1. monoclinic HfO2 in P21/c, no. 14, aluminum-on-hafnium substitution: HSE06 (remark: the host may rearrange around Al_Hf(+1)) net spin moment (charge +1) 2 μB